SrCaSi in #62, B_Si
functional: r²SCAN with HSE06 band edges
remark: further charges may be stable
ZPL for capture of a valence-band hole (initial charge state -1): 0.66 eV
reorganization energy for hole capture by the q = -1 defect: 0.16 eV
mean phonon energy ħω for hole capture at q = -1: 23 meV
lower bound on the Huang–Rhys factor S for hole capture in charge state -1: 7.3
classical barrier height Eb for nonradiative h⁺ capture at q = -1: 0.38 eV
peak emission energy Eem for hole capture at charge -1 (if radiative): 0.50 eV

K3MnCrO8 in #160, Mn_i
functional: r²SCAN with HSE06 band edges
remark: further charges may be stable
ZPL (e⁻ capture at q = +2): 1.41 eV

scheelite-type ZrGeO4, N_O
functional: r²SCAN with HSE06 band edges
ZPL (e⁻ capture at q = 0): 3.44 eV
mean phonon energy ħω for electron capture at q = 0: 55 meV
emission maximum assuming radiative electron capture by a center of charge 0: 2.29 eV

Hf2N2S in Immm, interstitial S
functional: r²SCAN with HSE06 band edges
remark: further charges may be stable
ZPL for capture of a valence-band hole (initial charge state -2): 1.68 eV
reorganization energy for hole capture by the q = -2 defect: 1.20 eV

chalcopyrite ZnSiAs2 in I-42d, As vacancy
functional: r²SCAN with HSE06 band edges
ZPL (e⁻ capture at q = 0): 1.20 eV
reorganization energy for electron capture by the q = 0 defect: 0.68 eV
emission maximum assuming radiative electron capture by a center of charge 0: 0.52 eV
photoluminescence linewidth at 300 K for recombination of a conduction-band electron with the defect in charge state 0: 0.45 eV

Cd2ZnTe3 in Cc, Te vacancy, site 4a at 0.14 0.08 0.38
functional: r²SCAN+rVV10 with HSE06 band edges
remark: further charges may be stable
ZPL for capture of a valence-band hole (initial charge state +1): 1.15 eV
classical barrier height Eb for nonradiative h⁺ capture at q = +1: 0.00 eV

BaMo3O10 in P21/c, interstitial Ba
functional: r²SCAN with HSE06 band edges
remark: further charges may be stable
ZPL for capture of a valence-band hole (initial charge state +1): 2.75 eV
reorganization energy for hole capture by the q = +1 defect: 0.65 eV
mean phonon energy ħω for hole capture at q = +1: 86 meV
classical barrier height Eb for nonradiative h⁺ capture at q = +1: 1.69 eV
peak emission energy Eem for hole capture at charge +1 (if radiative): 2.10 eV
PL FWHM (300 K, hole capture, initial charge +1): 0.58 eV

fergusonite YNbO4 in C2/c, interstitial H
functional: r²SCAN with HSE06 band edges
remark: further charges may be stable
ZPL for capture of a valence-band hole (initial charge state -1): 3.78 eV
reorganization energy for hole capture by the q = -1 defect: 2.45 eV
peak emission energy Eem for hole capture at charge -1 (if radiative): 1.33 eV
PL FWHM (300 K, hole capture, initial charge -1): 0.94 eV